Formula & Space group & Method & Result \\
\hline
Dy₂O₂(CN₂) & P-3m1, No. 164 & r²SCAN & nearest neighbours (C–N) 1.23 Å; nearest neighbours (Dy–O) 2.22 Å \\
Ca₂MgAu₄Si₃ & P-4m2, No. 115 & r²SCAN & nearest neighbours (Au–Si) 2.41 Å; nearest neighbours (Mg–Au) 2.62 Å; nearest neighbours (Ca–Si) 3.23 Å \\
Tb2HfS5 & Pnma & r²SCAN & nearest neighbours (Hf–S) 2.51 Å; nearest neighbours (Tb–S) 2.82 Å \\
ZrGaSb & Fdd2, No. 43 & r²SCAN & nearest neighbours (Zr–Ga) 2.86 Å; nearest neighbours (Ga–Sb) 2.88 Å \\
C₄H₃₂Ca₃O₂₆P₂ & P-1, No. 2 & r2SCAN+rVV10 & nearest neighbours (H–O) 0.97 Å; nearest neighbours (H–C) 1.09 Å; nearest neighbours (C–O) 1.26 Å; nearest neighbours (P–O) 1.53 Å; nearest neighbours (Ca–O) 2.30 Å \\
alpha-Zn₃(BO₃)(PO₄) & - & r²SCAN & nearest neighbours (B–O) 1.38 Å; nearest neighbours (P–O) 1.53 Å; nearest neighbours (Zn–O) 1.98 Å \\
CaAg₈ & I4/mmm, No. 139 & r²SCAN & nearest neighbours (Ag–Ag) 2.84 Å; nearest neighbours (Ca–Ag) 2.99 Å \\
Li₃Mg₄Cu & P4/mmm, No. 123 & r²SCAN & nearest neighbours (Mg–Cu) 2.74 Å; nearest neighbours (Li–Mg) 2.96 Å \\
Pb(VO)₂(PO₄)₂ & P2₁/c, No. 14 & r2SCAN+U & nearest neighbours (P–O) 1.51 Å; nearest neighbours (V–O) 1.60 Å; nearest neighbours (Pb–O) 2.52 Å \\
KCuTiS₃ & P2₁/m, No. 11 & r²SCAN & nearest neighbours (Cu–S) 2.24 Å; nearest neighbours (Ti–S) 2.38 Å; nearest neighbours (K–S) 3.15 Å \\
Cu3Ag & P-1 & r²SCAN & nearest neighbours (Cu–Cu) 2.51 Å; nearest neighbours (Cu–Ag) 2.61 Å \\
K2LiCoH6 & P-3m1 & r²SCAN & nearest neighbours (Co–H) 1.56 Å; nearest neighbours (Li–H) 1.93 Å; nearest neighbours (K–H) 2.76 Å \\